First-principles data

Formula & Space group & Theory & Remark & Result \\
\hline
Ba₂YTaS₆ & #166 & r2SCAN+rVV10 & - & cell volume (hexagonal axes) 1567 Å³; number of atoms in the cell 60 \\
wurtzite CdTe & P63mc & revPBE & - & cell volume 148.5 Å³; number of atoms in the cell 4 \\
YScZr & C2/m & DFT-r2SCAN & - & cell volume (12 atoms) 320.8 Å³ \\
YIrGa & #62 & r2SCAN+SOC & - & cell volume (12 atoms) 227.3 Å³ \\
Ta₂Au & #129 & DFT-HSE06 & - & cell volume (Z = 2) 106.1 Å³; volume per atom 17.68 Å³ \\
Ti₂VW & #225 & DFT (LDA) & doubtful & cell volume 234.9 Å³; number of formula units Z 4; volume per atom 14.68 Å³ \\
B₂CN & #115 & DFT-r2SCAN & - & cell volume 25.08 Å³; number of atoms in the cell 4 \\
Sr₃PBi & #221 & CHGNet 0.3.0 (machine-learned potential) & - & cell volume 191.5 Å³; number of atoms in the cell 5 \\
Sc₂Zn₃In₃ & #47 & DFT-r2SCAN & - & cell volume (Z = 1) 154.4 Å³ \\
Zr₇Cr & #65 & DFT-r2SCAN & - & cell volume (Z = 2) 347.3 Å³ \\
Nb2WRuO8 & Cmm2 & PET-OMat-S (machine-learned potential) & - & cell volume 285.0 Å³; number of atoms in the cell 24 \\
Au₂GeSiP₂ & #1 & r2SCAN+rVV10 & - & cell volume (6 atoms) 115.0 Å³ \\
Ga₅AlN₂Sb₄ & #5 & PET-MAD-S 1.6 (machine-learned potential) & - & cell volume (24 atoms) 508.3 Å³ \\
ScIrPdAl & F-43m & DFT-r2SCAN & - & cell volume 247.0 Å³; number of formula units Z 4 \\
Sc₆GeTe₅ & #12 & DFT-r2SCAN & - & cell volume (24 atoms) 598.2 Å³ \\
hexagonal-diamond germanium & - & GFN1-xTB (tight binding) & - & cell volume 97.33 Å³; number of atoms in the cell 4; volume per atom 24.33 Å³ \\
Ga₂AlN₃ & #157 & DFT (LDA) & - & cell volume (12 atoms) 129.8 Å³ \\
In (indium) & #229 & DFT-PBEsol & - & cell volume (2 atoms) 51.79 Å³ \\
Ag2Au2SnPbO4 & C2 & PET-MAD-S 1.6 (machine-learned potential) & - & cell volume 346.3 Å³; number of atoms in the cell 20 \\
AlGa₂B₃N₆ & #8 & DFT-PBEsol & - & cell volume (Z = 2) 202.3 Å³; volume per atom 8.429 Å³ \\
YInN2 & P4/mmm & DFT-PBEsol & - & cell volume 54.14 Å³; number of formula units Z 1 \\
Sr₃ThS₇ & #44 & r2SCAN+rVV10 & - & cell volume 562.8 Å³; number of formula units Z 2 \\
CsU₂Se₆ & #71 & DFT-PBE & - & cell volume 531.9 Å³; number of atoms in the cell 18 \\
Li₂AuAl & #216 & DFT-r2SCAN & - & cell volume (16 atoms) 234.9 Å³ \\
TlAg₂AuF₈ & #2 & DFT-r2SCAN & - & cell volume (Z = 1) 179.2 Å³ \\
YCrMoN₄ & #44 & DFT-r2SCAN & - & cell volume (Z = 4) 325.6 Å³ \\
PbSnSTe & #160 & MACE-MPA-0 (machine-learned potential) & - & cell volume (hexagonal axes, 12 atoms) 367.0 Å³ \\
LaNi₄Co & #65 & DFT-PBEsol & - & cell volume 164.7 Å³; number of atoms in the cell 12 \\
ZnMn₁₂Al₇Si₁₁O₄₄(AsO₄) & #1 & r2SCAN+U & - & cell volume 797.6 Å³; number of atoms in the cell 80 \\
YMnGa & Pnma & DFT-r2SCAN & - & cell volume (12 atoms) 246.2 Å³ \\
MnGaAl & #107 & DFT-r2SCAN & - & cell volume 87.24 Å³; number of atoms in the cell 6 \\
antifluorite rubidium oxide & - & r2SCAN+rVV10 & - & cell volume (Z = 4) 299.6 Å³ \\